Computed values

Q: What does MACE-MPA-0 (machine-learned potential) give for Al3AsSb2 [Cm, no. 8]?
A: The lowest ω_opt(Γ) (< 0 if imaginary) is 51.58 cm⁻¹.

Task: estimate the r²SCAN+rVV10 result for ZrGeTe4 (010) grown on SrMoO4 (001).
Answer: work of separation W_sep 0.221 J m⁻², minimum distance across the interface d_min 3.18 Å and potential step due to the interface dipole -0.167 eV

Task: estimate the r2SCAN meta-GGA result for CaH8Mg2Os [P-3m1, no. 164].
Answer: electron effective mass m* 0.80 m₀

Q: What does HSE06 hybrid DFT give for CsBi11Fe12MoO38 [Imm2]?
A: The calculated E_gap is 2.50 eV.

Task: estimate the r²SCAN+rVV10 with HSE06 band edges result for the cubic ZrO2 (111)/GaS (0001) interface.
Answer: valence band discontinuity ΔE_v (positive if higher in ZrO2) -1.14 eV and conduction band discontinuity ΔE_c (positive if higher in ZrO2) 1.58 eV

Task: estimate the PBEsol+DMFT result for Cr3Ge [Fm-3m, no. 225] ((111) plane strained biaxially by -0.5%).
Answer: largest persistent d-electron local moment in the paramagnet 0.610 Bohr magnetons, maximum short-time (τ = 0) d-shell moment 2.098 Bohr magnetons and QP mass enhancement 1.602

Q: What does r2SCAN meta-GGA give for HfNb2Sn [P4/mmm]?
A: The interband part of Im ε(ω) at a photon energy of 3 eV is 17 and the interband part of Im ε(ω) at a photon energy of 5 eV is 7.4.

Q: What does r²SCAN+rVV10 give for a-Se-Ge-S (16 at.% Ge and 9 at.% S, balance Se) (remark: a learned potential made the glass)?
A: The material density is 3.96 g/cm^3.

Task: estimate the r²SCAN+rVV10 result for MnTe (10-10) grown on GdInO3 (10-10).
Answer: work of separation W_sep 0.33 J m⁻², minimum distance across the interface d_min 3.04 Å and potential step due to the interface dipole -0.21 eV

Task: estimate the r2SCAN meta-GGA result for AlCaNpO6 [P-31c, no. 163].
Answer: E_above_hull 115 meV/atom, cohesive energy 5.98 eV atom⁻¹, D_calc 5.70 g/cm^3 and DFT+SOC formation energy -3.021 eV atom⁻¹

Q: What does rVV10 give for MoOBr2I2 [C2/m] (+1.5% biaxial strain in the (001) plane) (remark: without LO-TO splitting)?
A: The top zone-centre optical mode is 403 cm⁻¹.

Q: What does r²SCAN+SOC give for positive charge carriers (holes) in cuprite Cu2O (remark: The undoped crystal's own electrons and holes change the coefficient by 10 μV/K or more up to 10¹⁸ per cm³ at 600 K and up to 10¹⁹ at 900 K, and the second set's often at heavier doping and lower temperature too. Those values, of which some even have their sign reversed, hang on the gap, and on giving electrons and holes the same relaxation time. r2SCAN usually makes a gap too narrow. HSE06 gives these bands a gap of 1.92 eV)?
A: The absolute Seebeck coefficient S(T = 300 K) at doping level N = 1e+18 cm⁻³ is 504 μV/K, the absolute Seebeck coefficient S(T = 300 K) at doping level N = 1e+19 cm⁻³ is 316 μV/K, the absolute Seebeck coefficient S(T = 300 K) at doping level N = 1e+20 cm⁻³ is 180 μV/K and the absolute Seebeck coefficient S(T = 300 K) at doping level N = 1e+21 cm⁻³ is 110 μV/K.